{"compound": "PtCuZn", "space_group": "P3m1", "method": "DFT-r2SCAN", "width of hyperbolic range [eV]": 0.00, "mean interband ε2 from 800 to 2500 nm": 16}
{"compound": "PrAs2", "space_group": "No. 14", "method": "r2SCAN shifted to the HSE06 gap", "refractive index at long wavelengths": 4.04, "electronic permittivity": 16.3, "refractive index at 589 nm": 4.23, "birefringence at long wavelengths": 0.429, "birefringence at 589 nm": 0.411, "onset of direct absorption at 1 per μm [eV]": 1.11}
{"compound": "RbNiInCl6", "space_group": "No. 149", "system": "(11-20) slab, 9.5 Å thick film", "method": "r2SCAN+rVV10", "surface electron affinity [eV]": 4.95}
{"compound": "NaNd(SO4)2", "space_group": "No. 2", "method": "DFT-r2SCAN", "elastic constant (C24) [GPa]": 3.0, "elastic constant (C25) [GPa]": 0.2, "elastic constant (C26) [GPa]": 7.0, "elastic constant (C34) [GPa]": 8.8, "elastic constant (C35) [GPa]": -5.3, "elastic constant (C36) [GPa]": 9.0}
{"compound": "TiIr2", "space_group": "No. 71", "system": "(110) slab", "method": "DFT-r2SCAN", "surface energy [J/m²]": 2.00}
{"compound": "C13H19NO5", "space_group": "No. 4", "method": "r2SCAN+rVV10", "electron density of states mass [m_e]": 6.6, "effective density of conduction states at 300 K [per cm³]": 4.2e+20, "distance to the next conduction band [eV]": 0.02, "hole mass [m_e]": 11, "hole density of states mass [m_e]": 9.6, "effective density of valence states at 300 K [per cm³]": 7.5e+20}
{"compound": "Ce2BiCuS5", "space_group": "No. 62", "method": "DFT-r2SCAN", "effective density of valence states at 300 K [per cm³]": 2.9e+20, "distance to the next valence band of its spin [eV]": 0.00, "distance to the valence top of the other spin [eV]": 0.46}
{"compound": "ScHBrCl", "space_group": "No. 187", "method": "r2SCAN+rVV10", "electron mass (in the ab plane) [m_e]": 3.1, "electron mass (along c) [m_e]": 36}
{"compound": "Ti2NbSi6", "space_group": "No. 21", "method": "DFT-r2SCAN", "unscreened plasma energy of free electrons [eV]": 4.39, "least unscreened plasma energy over polarisations [eV]": 3.97, "lowest plasmon [eV]": 19.69, "sunlight absorbed by an opaque piece [%]": 48, "daylight through a 10 nm film [%]": 23, "width of hyperbolic range [eV]": 0.00}
{"compound": "ZnV2O6", "space_group": "No. 2", "system": "300 K", "method": "DFT-r2SCAN", "lattice thermal conductivity within one 100 nm grain (a) [W/(m K)]": 2.6, "lattice thermal conductivity within one 100 nm grain (b) [W/(m K)]": 2.5, "lattice thermal conductivity within one 100 nm grain (c) [W/(m K)]": 2.9}
{"compound": "KHTeOF4", "space_group": "P21", "method": "DFT-r2SCAN", "electron density of states mass [m_e]": 1.8, "effective density of conduction states at 300 K [per cm³]": 5.8e+19, "distance to the next conduction band [eV]": 0.37, "hole mass [m_e]": 9.5, "hole density of states mass [m_e]": 18, "effective density of valence states at 300 K [per cm³]": 1.9e+21}
{"compound": "IrCu3Al6", "space_group": "No. 156", "method": "DFT-r2SCAN", "volume [Å³ per atom]": 14.9}
{"compound": "YB3O6", "space_group": "No. 72", "system": "F dopant on an O site, 8j, frac. coords. 0.07 0.16 0", "method": "r2SCAN with HSE06 band edges", "emission width at 300 K (hole capture at charge -1) [eV]": 1.12}
{"compound": "AgCuIn2Se2S2", "space_group": "No. 1", "method": "DFT-PBEsol", "shear modulus (Hill average) [GPa]": 19.39, "Young's modulus (Hill average) [GPa]": 52.75, "highest zone-centre vibration of the computed cell [cm⁻¹]": 302.3, "energy of mixing from AgCuIn2Se4 and AgCuIn2S4 in the I-4 structure [meV/atom]": 1.299, "Poisson's ratio (Hill average)": 0.360, "longitudinal speed of sound in a polycrystal [km/s]": 4.049}
{"compound": "Rb4VBr6", "space_group": "No. 167", "method": "r2SCAN+U+rVV10", "Curie Weiss temperature [K]": 0.14}
{"compound": "TiSi2-type RuAl2", "system": "Na dopant on an Al site, dopant: Na, 25%", "method": "DFT-r2SCAN", "lattice constant a [Å]": 4.722, "lattice constant b [Å]": 8.047, "lattice constant c [Å]": 9.201, "mean distance from the doped site to its 10 nearest neighbours [Å]": 2.698, "change in volume per atom [%]": 5.881}
{"compound": "Bi3AsO7", "space_group": "C2221", "method": "DFT-r2SCAN", "hole mass (along a) [m_e]": 1.1, "hole mass (along b) [m_e]": 1.2, "hole mass (along c) [m_e]": 5.0}
{"compound": "PbPdP2O7", "space_group": "No. 62", "method": "DFT-r2SCAN", "field gradient Vzz (Pb) [×10²¹ V/m²]": -10.2, "field gradient's asymmetry (Pb)": 0.17}
{"compound": "Mn2FeRh3", "space_group": "No. 123", "method": "DFT-r2SCAN", "reflectance (450 nm) [%]": 55, "reflectance (550 nm) [%]": 59, "reflectance (633 nm) [%]": 56, "reflectance (650 nm) [%]": 56}
{"compound": "BaPt2Sn", "space_group": "No. 59", "method": "DFT-r2SCAN", "field gradient Vzz (Ba) [×10²¹ V/m²]": -14.5, "field gradient's asymmetry (Ba)": 0.15, "quadrupole coupling size (Ba) [MHz]": 82.9, "highest NQR line (Ba) [MHz]": 41.6, "field gradient Vzz (Sn) [×10²¹ V/m²]": 10.6, "field gradient's asymmetry (Sn)": 0.44}
{"compound": "BaTiGe3O9", "space_group": "No. 188", "method": "DFT-r2SCAN", "largest shear thickness coupling k2 [%]": 0.2, "largest clamped film e31f [C/m²]": 0.15, "largest harvesting figure [GPa]": 0.21}
{"compound": "rhombohedral BN", "system": "under an applied pressure of 4.5 GPa", "method": "rVV10", "remark": "doubtful", "hole mass (harmonic mean over directions) [m_e]": 0.911}
{"compound": "Hg2OTe", "space_group": "No. 122", "method": "DFT-HSE06", "formation energy [eV per atom]": -0.13}
{"compound": "La3MgBi5", "space_group": "P63/mcm", "method": "r2SCAN+rVV10", "density [g/cm³]": 9.06, "energy above competing phases [meV/atom]": 46, "cohesive energy [eV/atom]": 3.92, "states at Fermi level [per eV per atom]": 0.57}